Na2Ca(SO4)2 (C2/c) by r2SCAN -> phonon contribution to the entropy (T = 50 K) 22 J/(mol K), phonon contribution to the entropy (T = 100 K) 81 J/(mol K), phonon contribution to the entropy (T = 200 K) 183 J/(mol K), phonon contribution to the entropy (T = 298 K) 264 J/(mol K), phonon contribution to the entropy (T = 600 K) 442 J/(mol K), phonon contribution to the entropy (T = 1000 K) 593 J/(mol K)
CaPt₂Y (Amm2, No. 38) by r2SCAN -> energy above the hull (EAH) 20 meV/atom, cohesive energy per atom 5.54 eV per atom, density of states at the Fermi level 0.42 per eV per atom, bare Sommerfeld coefficient 3.96 mJ/(mol K²), calculated density 9.64 g/cm^3, ΔEf with SOC -1.101 eV per atom
Y3Ir5B2 (P4/mbm) by r2SCAN -> energy above the hull (EAH) 62 meV/atom, cohesive energy per atom 6.83 eV per atom, density of states at the Fermi level 0.23 per eV per atom, bare Sommerfeld coefficient 5.5 mJ/(mol K²), calculated density 13.16 g/cm^3, ΔEf with SOC -0.773 eV per atom
La4Mg5 (I4/mmm) by r2SCAN -> energy above the hull (EAH) 95 meV/atom, cohesive energy per atom 2.74 eV per atom, density of states at the Fermi level 0.73 per eV per atom, bare Sommerfeld coefficient 15.39 mJ/(mol K²), calculated density 4.11 g/cm^3
NiRhY₃ (P2₁/m, No. 11) by r2SCAN -> energy above the hull (EAH) 37 meV/atom, cohesive energy per atom 5.00 eV per atom, density of states at the Fermi level 0.70 per eV per atom, bare Sommerfeld coefficient 8.25 mJ/(mol K²), calculated density 6.18 g/cm^3
CuGdO₂ (R3̄m, No. 166) by r2SCAN -> isochoric heat capacity CV at T = 50 K 23.2 J/(mol K), isochoric heat capacity CV at T = 100 K 44.4 J/(mol K), isochoric heat capacity CV at T = 200 K 70.0 J/(mol K), isochoric heat capacity CV at T = 298 K 82.4 J/(mol K), isochoric heat capacity CV at T = 600 K 94.4 J/(mol K), isochoric heat capacity CV at T = 1000 K 97.6 J/(mol K)
Al₅GaSc₂ (P4/mmm, No. 123), temperature: 77 by self-consistent phonons (a learned potential corrected by r2SCAN, on DFT's structure as the potential relaxed it when warm) -> SCPH vibrational entropy S_vib at 77 K (r2SCAN-corrected potential) 23.2 J/(mol K), dynamical stabilization temperature (SCPH, r2SCAN-corrected potential) 0.0 K
AgTe₂ (Pa3̄, No. 205) by r2SCAN+rVV10, harmonic, at constant volume -> harmonic heat capacity at 298 K by r2SCAN 73.5 J/(mol K)